First-principles data

KUTiO5 (C2/c) was studied in r2SCAN+U, where its energy above hull equals 34 meV/atom and its density equals 5.11 g/cm³. Cs2CrCl5·4H2O (C2/c) was studied in r2SCAN+U, where its energy above hull equals 0.0 meV/atom and its density equals 2.59 g/cm³. Within r2SCAN+rVV10, LuRbPo2 (R-3m) is found to have an energy above hull of 0.0 meV/atom, a cohesive energy of 3.86 eV/atom, a density of 7.41 g/cm³ and a formation energy with spin-orbit coupling of -1.176 eV/atom. SrPbMnBr6 (P-31c) was studied in r2SCAN+U+rVV10, where its energy above hull equals 56 meV/atom, its density equals 4.65 g/cm³ and its formation energy with spin-orbit coupling equals -1.489 eV/atom. CaMg2MnSe4 (I4/mmm) was studied in r²SCAN, where its energy above hull equals 56 meV/atom, its cohesive energy equals 3.85 eV/atom and its density equals 4.36 g/cm³. Within r²SCAN, melilite-type Be2Ho2SiO7 (remark: 4f levels left out) is found to have an energy above hull of 0.0 meV/atom and a density of 6.52 g/cm³. Within r2SCAN+U, MnReF6 (R-3) is found to have an energy above hull of 0.0 meV/atom, a density of 5.20 g/cm³ and a formation energy with spin-orbit coupling of -2.584 eV/atom. RbSnP2S7 (C2) was studied in r2SCAN+rVV10, where its energy above hull equals 45 meV/atom, its cohesive energy equals 3.54 eV/atom, its density equals 2.90 g/cm³ and its formation energy with spin-orbit coupling equals -0.549 eV/atom. Pa2CdCeO8 (I-4m2) was studied in r²SCAN, where its energy above hull equals 0.0 meV/atom, its cohesive energy equals 6.81 eV/atom, its density equals 8.93 g/cm³ and its formation energy with spin-orbit coupling equals -3.447 eV/atom. PbAtBr2 (C2/m) was studied in r2SCAN+rVV10, where its energy above hull equals 62 meV/atom, its density equals 5.86 g/cm³ and its formation energy with spin-orbit coupling equals -0.655 eV/atom. Within r2SCAN+U, MnCaCs2F6 (Fm-3m) is found to have an energy above hull of 0.0 meV/atom and a density of 4.56 g/cm³. Within r²SCAN, MgPbRb2F6 (Fm-3m) is found to have an energy above hull of 19 meV/atom, a cohesive energy of 4.24 eV/atom, a density of 5.03 g/cm³ and a formation energy with spin-orbit coupling of -3.069 eV/atom. LiTlCuBr4 (P-1) was studied in r2SCAN+U+rVV10, where its energy above hull equals 57 meV/atom, its density equals 4.97 g/cm³ and its formation energy with spin-orbit coupling equals -0.879 eV/atom. Within r2SCAN+rVV10, ordered Hg0.5Cd0.5Te (Cm) is found to have an energy above hull of 9 meV/atom, a cohesive energy of 2.10 eV/atom, a density of 6.80 g/cm³ and a formation energy with spin-orbit coupling of -0.334 eV/atom. Within r2SCAN+U, ScFeLi2O4 (Imma) is found to have an energy above hull of 47 meV/atom and a density of 3.84 g/cm³. Within r2SCAN+rVV10, Sn2SrTe3 (Pmc2_1) is found to have an energy above hull of 83 meV/atom, a cohesive energy of 3.52 eV/atom, a density of 5.84 g/cm³ and a formation energy with spin-orbit coupling of -0.775 eV/atom. Within r²SCAN, Ir2BiO6 (P-31m) is found to have an energy above hull of 66 meV/atom, a cohesive energy of 4.68 eV/atom, a density of 9.91 g/cm³ and a formation energy with spin-orbit coupling of -0.924 eV/atom. AuRhS2 (C2/c) was studied in r²SCAN, where its energy above hull equals 70 meV/atom, its cohesive energy equals 4.13 eV/atom, its density equals 8.18 g/cm³ and its formation energy with spin-orbit coupling equals -0.427 eV/atom. Within r2SCAN+rVV10, PbKAs (P6_3mc) is found to have an energy above hull of 0.0 meV/atom, a cohesive energy of 2.82 eV/atom, a density of 5.47 g/cm³ and a formation energy with spin-orbit coupling of -0.445 eV/atom. U2CaCs2O7 (I4/mmm) was studied in r2SCAN+U, where its energy above hull equals 44 meV/atom and its density equals 6.65 g/cm³. Within r²SCAN, LaMg3P3 (R-3) is found to have an energy above hull of 38 meV/atom, a cohesive energy of 3.82 eV/atom and a density of 3.02 g/cm³. Cu2CaTl3F9 (C2) was studied in r2SCAN+U, where its energy above hull equals 22 meV/atom, its density equals 6.92 g/cm³ and its formation energy with spin-orbit coupling equals -2.339 eV/atom. RuTlCs2Cl6 (Fm-3m) was studied in r2SCAN+rVV10, where its energy above hull equals 18 meV/atom, its cohesive energy equals 3.41 eV/atom, its density equals 4.32 g/cm³ and its formation energy with spin-orbit coupling equals -1.542 eV/atom. Within r2SCAN+rVV10, C11H13NO3 (P-1) is found to have an energy above hull of 147 meV/atom, a cohesive energy of 4.89 eV/atom and a density of 1.43 g/cm³. MgHgTe2 (R3m) was studied in r2SCAN+rVV10, where its energy above hull equals 11 meV/atom, its cohesive energy equals 2.48 eV/atom, its density equals 5.86 g/cm³ and its formation energy with spin-orbit coupling equals -0.587 eV/atom. gadolinium oxyhydroxide (P2_1/m) was studied in r²SCAN, where its energy above hull equals 0.0 meV/atom, its cohesive energy equals 5.79 eV/atom and its density equals 6.81 g/cm³. MgCrSiO5 (C2/c) was studied in r2SCAN+U, where its energy above hull equals 97 meV/atom and its density equals 3.77 g/cm³. Li3CaP2 (Immm) was studied in r²SCAN, where its energy above hull equals 46 meV/atom, its cohesive energy equals 3.19 eV/atom and its density equals 1.99 g/cm³. Within r2SCAN+rVV10, ScY3Cs4Te8 (R-3m) is found to have an energy above hull of 7 meV/atom, a cohesive energy of 4.14 eV/atom, a density of 5.08 g/cm³ and a formation energy with spin-orbit coupling of -1.612 eV/atom. K8OI3Cl3 (R-3m) was studied in r2SCAN+rVV10, where its energy above hull equals 47 meV/atom, its cohesive energy equals 3.04 eV/atom, its density equals 2.43 g/cm³ and its formation energy with spin-orbit coupling equals -1.801 eV/atom. FePbBr5 (C2/c) was studied in r2SCAN+U+rVV10, where its energy above hull equals 104 meV/atom, its density equals 4.26 g/cm³ and its formation energy with spin-orbit coupling equals -0.683 eV/atom. K3TlSe2O8 (P-3m1) was studied in r²SCAN, where its energy above hull equals 35 meV/atom, its cohesive energy equals 3.67 eV/atom, its density equals 3.94 g/cm³ and its formation energy with spin-orbit coupling equals -1.340 eV/atom.